La2PoO2 in I4/mmm, no. 139 by r²SCAN => E(VB) − E(VB−1) 0.31 eV